* monoclinic monocalcium gallate, gallium-site chromium ($\mathrm{Cr_{Ga}}$), site 4e at 0.24 0.06 0.37: r²SCAN with HSE06 band edges transition level above valence band (+3/+2) 0.98 eV, transition level below conduction band (+3/+2) 3.90 eV, transition level above valence band (+2/+1) 1.52 eV, transition level below conduction band (+2/+1) 3.36 eV, transition level above valence band (+1/0) 3.50 eV, transition level below conduction band (+1/0) 1.38 eV
* amorphous La2O3, Nb on La's site, mean over sites: hybrid DFT (HSE06) (remark: this method failed its lab check; a learned potential made the glass) transition level above valence band (+2/+1) 3.80 eV, transition level below conduction band (+2/+1) 0.96 eV, transition level above valence band (+1/0) 3.87 eV, transition level below conduction band (+1/0) 0.89 eV, transition level above valence band (0/-1) 4.15 eV, transition level below conduction band (0/-1) 0.61 eV
* SrTiO$_3$ (strontium titanium trioxide) (R$\bar{3}$c, No. 167), titanium on the strontium site ($\mathrm{Ti_{Sr}}$): DD-RSH-CAM (remark: further charges may be stable; By its imaginary polar vibration the perfect crystal would distort at 0 K, and these numbers are for the undistorted form) transition level above valence band (+2/+1) 2.65 eV
* Na$_2$LuMoO$_8$P (Ibca, No. 73), missing oxygen atom ($\mathrm{v_{O}}$), site 16f at 0.24 0.01 0.57: DD-RSH-CAM (remark: further charges may be stable) transition level above valence band (+2/+1) 5.23 eV, transition level below conduction band (+2/+1) 2.96 eV, transition level above valence band (+1/0) 5.83 eV, transition level below conduction band (+1/0) 2.36 eV
* monoclinic hafnium(IV) oxide, lutetium-strontium pair ($\mathrm{Lu_{Hf}}$–$\mathrm{Sr_{Hf}}$): DFT (r2SCAN) (remark: the host may rearrange around Lu_Hf–Sr_Hf(-1)) transition level above valence band (-1/-3) 0.87 eV
* Sr2ZrO4 (Pbam), Al on Zr's site: hybrid DFT (HSE06) transition level above valence band (+1/-1) 1.13 eV, transition level below conduction band (+1/-1) 3.98 eV
* Bi2Ti4O11 (C2/c), interstitial H: DD-RSH-CAM transition level above valence band (+1/0) 3.90 eV, transition level above valence band (0/-1) 4.27 eV
* ScVO$_4$ (scandium orthovanadate) (Cmcm, No. 63), interstitial scandium ($\mathrm{Sc_{i}}$): r²SCAN with HSE06 band edges (remark: further charges may be stable) transition level above valence band (+3/+2) 2.99 eV, transition level below conduction band (+3/+2) 1.64 eV, transition level above valence band (+2/+1) 3.41 eV, transition level below conduction band (+2/+1) 1.22 eV, transition level above valence band (+1/0) 3.98 eV
* Bi12GeO20 (I23), F on O's site, site 8c at 0.3 0.3 0.3: hybrid DFT (HSE06) transition level above valence band (+1/-1) 3.37 eV, transition level below conduction band (+1/-1) 0.25 eV
* MgSO$_4$ (anhydrous magnesium sulfate) (Cmcm, No. 63), oxygen-site carbon ($\mathrm{C_{O}}$), site 8f at 0 0.25 0.06: DD-RSH-CAM transition level above valence band (+2/+1) 4.38 eV, transition level below conduction band (+2/+1) 6.32 eV, transition level above valence band (+1/0) 4.98 eV, transition level below conduction band (+1/0) 5.72 eV, transition level above valence band (0/-1) 6.49 eV, transition level below conduction band (0/-1) 4.22 eV
* ordered Mg$_{0.5}$Cd$_{0.5}$O (R$\bar{3}$m, No. 166), oxygen-site nitrogen ($\mathrm{N_{O}}$): r²SCAN with HSE06 band edges transition level above valence band (0/-1) 1.79 eV, transition level below conduction band (0/-1) 1.14 eV
* monoclinic ScSr$_2$SbO$_6$, strontium on the scandium site ($\mathrm{Sr_{Sc}}$): hybrid DFT (HSE06) (remark: further charges may be stable) transition level above valence band (+1/0) 0.20 eV, transition level below conduction band (+1/0) 5.51 eV, transition level above valence band (0/-1) 0.79 eV, transition level below conduction band (0/-1) 4.92 eV
* BaSr2F6 (I4/mmm), F vacancy, site 4d at 0 0.5 0.25: DD-RSH-CAM (remark: further charges may be stable) transition level above valence band (+1/0) 10.01 eV, transition level below conduction band (+1/0) 2.48 eV, transition level above valence band (0/-1) 11.36 eV, transition level below conduction band (0/-1) 1.12 eV
* AgIn(SO4)2 (C2/m), interstitial H: hybrid DFT (HSE06) transition level above valence band (+1/-1) 3.17 eV, transition level below conduction band (+1/-1) 1.14 eV
* ZnSe$_2$O$_5$ (zinc diselenite) (Pbcn, No. 60), oxygen-site fluorine ($\mathrm{F_{O}}$), site 4c at 0 0.43 0.25: r²SCAN with HSE06 band edges transition level above valence band (+1/0) 2.47 eV, transition level below conduction band (+1/0) 1.94 eV, transition level above valence band (0/-1) 2.56 eV, transition level below conduction band (0/-1) 1.85 eV
* BaSi6N8 (Imm2), interstitial H: r²SCAN with HSE06 band edges (remark: further charges may be stable) transition level above valence band (+1/-1) 3.04 eV, transition level below conduction band (+1/-1) 1.47 eV